[WC] plutonium(III) oxysulfide (P-3m1, trigonal) (remark: other calculations of this phase find no net moment): total magnetic moment = 10.0 μB/formula unit
[r2SCAN+U] K2Mn7Fe4O20(OH)2 (P1, triclinic): total magnetic moment = 11.00 μB/formula unit